With DFT (r2SCAN), we obtain for D024 ZrPd3 (P63/mmc, no. 194) an ε1 at 633 nm of 27 and an ε2 at 633 nm of 31.
Calculations on MgPd2Pt (Fm-3m) with DFT (r2SCAN) yield an ε1 at 633 nm of 2.5 and an ε2 at 633 nm of 23.